Computed values

Crystal; Space group; Case; Theory; Remark; Result
WAlO4; C2/m, No. 12; +1.2% (001) biaxial strain; DFT (PBEsol); doubtful; mean electron effective mass 3.63 electron masses
orthorhombic BaZnF4 (010)/orthorhombic ScAlN2 (010) [wurtzite (10-10)] heterostructure; -; -; r²SCAN+rVV10 with HSE06 band edges; -; "valence offset (film less substrate) -4.64 eV; conduction offset (film less substrate) -1.69 eV"
CsKH2Br4; I422, No. 97; -; WC; -; mean electron effective mass 0.34 electron masses
RbCuZrTe2S; Cmcm, No. 63; -; r²SCAN+rVV10; -; "field gradient Vzz (Te) 7.46 ×10²¹ V/m²; field gradient's asymmetry (Te) 0.85; field gradient Vzz (S) 3.49 ×10²¹ V/m²; field gradient's asymmetry (S) 0.96; quadrupole coupling size (S) 5.85 MHz; highest NQR line (S) 3.35 MHz"
Ba2ScInSe5; Cmc21, No. 36; -; r²SCAN+rVV10; -; "bulk over shear modulus 1.76; longitudinal sound speed 3.73 km/s; transverse sound speed 2.12 km/s; mean sound speed 2.36 km/s; Debye temperature 229 K; minimum lattice thermal conductivity 0.47 W/(m K)"
FrKTe; Pnma, No. 62; -; r²SCAN+rVV10; -; "field gradient Vzz (Te) 1.13 ×10²¹ V/m²; field gradient's asymmetry (Te) 0.02"
Hf2MnAg; P4/mmm; -; r2SCAN meta-GGA; -; "nearest neighbours (Hf–Mn) 2.70 Å; nearest neighbours (Hf–Ag) 3.01 Å"
TaNb2C2; R-3m; Mo substituting for Nb, 1 in 14; vdW-DF2; -; density of states within about 0.4 eV of the Fermi level 0.434 states/eV per atom
Mn2CoRu; P4/mmm, No. 123; -; r2SCAN meta-GGA; -; "plasma frequency 4.32 eV; rms Fermi velocity 3.91 ×10⁵ m/s; resistivity times mean free path 11.2 ×10⁻¹⁶ Ω m²; lowest plasma frequency 3.85 eV; highest plasma frequency 4.54 eV; resistivity times mean free path along best axis 10.0 ×10⁻¹⁶ Ω m²"
C9H8N2O; P21; -; r²SCAN+rVV10 shifted to the HSE06 gap; -; "refractive index at 589 nm (at 30° from a) 1.55; refractive index at 589 nm (along b) 2.19; refractive index at 589 nm (at 23° from c) 2.22"
Ru5Pt; P-62m, No. 189; -; r2SCAN meta-GGA; -; resistivity times mean free path along worst axis 12.6 ×10⁻¹⁶ Ω m²
C10H14N2O2S; P-1; -; r²SCAN+rVV10 shifted to the HSE06 gap; -; "refractive index at 589 nm (at 32° from b) 1.64; refractive index at 589 nm (at 37° from a) 1.74; refractive index at 589 nm (at 36° from c) 1.78"
TiB4O2N4; P3, No. 143; -; HSE06 hybrid DFT; -; calculated least direct gap 2.14 eV
NbWIrPt; Pmmm, No. 47; -; r2SCAN meta-GGA; -; "elastic constant (C11) 434 GPa; elastic constant (C12) 272 GPa; elastic constant (C13) 197 GPa; elastic constant (C22) 429 GPa; elastic constant (C23) 195 GPa; elastic constant (C33) 527 GPa"
mercurous bromide (HgBr); I4/mmm, No. 139; -; r²SCAN+rVV10; -; "field gradient Vzz (Br) 26.4 ×10²¹ V/m²; field gradient's asymmetry (Br) 0.00; quadrupole coupling size (Br) 197 MHz; highest NQR line (Br) 98.4 MHz"
Cu2Al; Cmcm, No. 63; -; r2SCAN meta-GGA; -; resistivity times mean free path along worst axis 10.3 ×10⁻¹⁶ Ω m²